Computed values

With r2SCAN, we obtain for a Ru2CaGeC(100) slab in Cmcm (outermost layer Ru2CaGeC, subsurface Ru2CaGeC) a surface formation energy of 1.66 J/m². With r2SCAN, we obtain for a VTaS6(101) slab in Pm a surface formation energy of 0.06 J/m². Calculations on the (112) surface of SrLaMgSbO6 in P21 with r2SCAN (remark: may be polar) yield a surface formation energy of 1.52 J/m². Calculations on a NiAs-type SnIr(0001) slab (outermost layer half a layer of Ir, subsurface Sn) with r2SCAN yield a surface formation energy of 2.02 J/m². Calculations on a cubic double perovskite UZnBa2O6(331) slab with r2SCAN (remark: may be polar) yield a surface formation energy of 1.00 J/m². Calculations on the (001) surface of scheelite-type CaMoO4 in I41/a (5.7 Å film) with PET-MAD-S 1.6 (machine-learned potential) yield a surface formation energy of 0.52 J/m². With r2SCAN, we obtain for the (310) surface of Pd5Se4 in I4/m (remark: perhaps lowered by a distortion) a surface formation energy of 0.41 J/m². With r2SCAN, we obtain for an olivine Mg2GeO4(010) slab (outermost layer half a layer of Mg, subsurface O) a surface formation energy of 1.52 J/m². With r2SCAN, we obtain for a PdIr2(001) slab in Immm a surface formation energy of 2.25 J/m². With r2SCAN, we obtain for the (131) surface of ZrTi5N6 in C2/m a surface formation energy of 1.47 J/m². Calculations on an AlAsO4(110) slab in I-4 with r2SCAN+rVV10 (remark: may be polar) yield a surface formation energy of 1.45 J/m². Calculations on an Al2SeS2(010) slab in Cc with r2SCAN yield a surface formation energy of 0.46 J/m². Calculations on the (116) surface of Mn2Fe5Al in I4/mmm with r2SCAN yield a surface formation energy of 2.36 J/m². Calculations on a Ru3Tm2Ge5(010) slab in Ibam with r2SCAN yield a surface formation energy of 1.39 J/m². Calculations on the (0001) surface of NaTiW3Si8N16 in P-6m2 with r2SCAN yield a surface formation energy of 0.27 J/m². With r2SCAN, we obtain for the (001) surface of chalcopyrite CdSnAs2 in I-42d a surface formation energy of 0.62 J/m².